DFT results

| Crystal | Symmetry | Theory | Remark | Bulk over shear modulus | Longitudinal sound speed [km/s] | Transverse sound speed [km/s] | Mean sound speed [km/s] | Debye temperature [K] | Minimum lattice thermal conductivity [W/(m K)] |
|---|---|---|---|---|---|---|---|---|---|
| YMnCoP2 | I-4m2, #119 | r2SCAN | metallic, and in good metals electrons carry most of the heat | 1.34 | 6.92 | 4.23 | 4.67 | 578 | 1.5 |
| Sc2Zn3Sn3 | Pmmm | r2SCAN | metallic, and in good metals electrons carry most of the heat | 2.50 | 4.11 | 2.10 | 2.35 | 259 | 0.63 |
| Ca3Cu2In3 | C2/m, #12 | r2SCAN | metallic, and in good metals electrons carry most of the heat | 2.09 | 3.74 | 2.02 | 2.26 | 231 | 0.51 |
| La5InAl4 | P4/mmm | r2SCAN | metallic, and in good metals electrons carry most of the heat | 1.77 | 4.09 | 2.32 | 2.58 | 252 | 0.52 |
| BaPd2Ag3 | P6/mmm | r2SCAN | metallic, and in good metals electrons carry most of the heat | 2.49 | 3.78 | 1.93 | 2.17 | 234 | 0.56 |
| KB21H18 | C2, #5 | r2SCAN | - | 2.08 | 3.57 | 1.93 | 2.15 | 304 | 0.93 |
| VMo4 | C2/m, #12 | r2SCAN | metallic, and in good metals electrons carry most of the heat | 2.28 | 6.56 | 3.45 | 3.86 | 465 | 1.2 |
| Li4BeN2 | R-3m, #166 | r2SCAN | - | 1.44 | 9.20 | 5.52 | 6.11 | 867 | 2.6 |
| Pd5BiTe | P4/mmm, #123 | r2SCAN | metallic, and in good metals electrons carry most of the heat | 6.52 | 3.67 | 1.31 | 1.49 | 168 | 0.50 |
| ZnInAlSe4 | I-4, #82 | r2SCAN+rVV10 | - | 1.83 | 3.86 | 2.17 | 2.41 | 244 | 0.53 |
| NaCaIrH6 | F-43m, #216 | r2SCAN | - | 1.45 | 4.38 | 2.63 | 2.90 | 398 | 1.1 |
| Mg2Ir5ZnSi2 | P4/mbm, #127 | r2SCAN | metallic, and in good metals electrons carry most of the heat | 2.79 | 4.84 | 2.38 | 2.68 | 325 | 0.89 |
| Sc6Ir5 | Immm, #71 | r2SCAN | metallic, and in good metals electrons carry most of the heat | 2.28 | 4.76 | 2.50 | 2.80 | 319 | 0.80 |
| Au2P2S6 | C2/m, #12 | r2SCAN+rVV10 | metallic, and in good metals electrons carry most of the heat | 1.98 | 3.07 | 1.69 | 1.88 | 201 | 0.46 |
| CaZr2Ir3 | P4/mmm, #123 | r2SCAN | metallic, and in good metals electrons carry most of the heat | 3.26 | 3.97 | 1.85 | 2.09 | 234 | 0.60 |
| Sr3Au4Zn2In2 | P-3m1, #164 | r2SCAN | metallic, and in good metals electrons carry most of the heat | 3.38 | 2.90 | 1.34 | 1.51 | 152 | 0.35 |
| Ti2FeIr2AuAl2 | P-4m2, #115 | r2SCAN | metallic, and in good metals electrons carry most of the heat | 3.15 | 4.95 | 2.34 | 2.63 | 322 | 0.90 |
| FeNiRh2 | P4/mmm, #123 | r2SCAN | metallic, and in good metals electrons carry most of the heat | 2.35 | 5.66 | 2.95 | 3.30 | 420 | 1.2 |
| Y2RuRhGa | Imm2, #44 | r2SCAN | metallic, and in good metals electrons carry most of the heat | 3.23 | 4.68 | 2.19 | 2.47 | 271 | 0.69 |
| ScGaTeO6 | P-31c, #163 | r2SCAN | - | 1.89 | 7.37 | 4.11 | 4.57 | 609 | 1.7 |
| Y2ScTe3 | Immm | r2SCAN+rVV10 | metallic, and in good metals electrons carry most of the heat | 2.37 | 4.20 | 2.18 | 2.44 | 241 | 0.52 |
| Ti6CoGa2 | P-62m | r2SCAN | metallic, and in good metals electrons carry most of the heat | 1.96 | 6.15 | 3.39 | 3.78 | 448 | 1.1 |
| PtCuZn3Sn2 | P6_3/mmc, #194 | r2SCAN | metallic, and in good metals electrons carry most of the heat | 2.68 | 4.03 | 2.01 | 2.26 | 259 | 0.66 |
| Tm2Pd2In | P4/mbm | r2SCAN | metallic, and in good metals electrons carry most of the heat | 2.54 | 3.78 | 1.92 | 2.15 | 232 | 0.56 |